## CrNb2Se4 (C2/m)
r2SCAN results
magnetic moment: 0.00 μ_B/atom

## MnFeHfSi2 (I-4m2), (100) surface, 3.7 Å film
HSE06 results
magnetic moment: 1.05 μ_B/atom

## intermetallic YTi2Co3 (P4/mmm), cell parameters taken from YHf2Co3
MS2 results
remark: doubtful
magnetic moment: 0.39 μ_B/atom

## CrAlF6 (chromium aluminum fluoride) (R-3), (11-20) surface plane, 7.4-Å-thick slab
r2SCAN results
magnetic moment: 0.38 μ_B/atom

## intermetallic V5Ru2Ir (I4/mmm)
r2SCAN results
magnetic moment: 0.18 μ_B/atom

## MnIrO4 (manganese iridium oxide) (I41md)
r²SCAN+U results
magnetic moment: 0.34 μ_B/atom

## intermetallic Ni3Pt4Cu (P4/mmm), pressurized to 5 GPa
PBEsol results
magnetic moment: 0.40 μ_B/atom

## Pt2Te3 (platinum telluride) (R-3m)
rev-vdW-DF2 results
magnetic moment: 0.00 μ_B/atom

## TiMnFeGa (F-43m)
r2SCAN results
magnetic moment: 1.06 μ_B/atom

## Mn2Ge (manganese germanide) (P63/mmc), AFM stacking of FM (11-20) layers
BEEF-vdW results
magnetic moment: 0.00 μ_B/atom

## MgSi2Se5 (C2221)
r²SCAN+rVV10 results
magnetic moment: 0.00 μ_B/atom

## Zn2CrS4 (zinc chromium sulfide) (C2/m)
r²SCAN+rVV10 results
magnetic moment: 0.00 μ_B/atom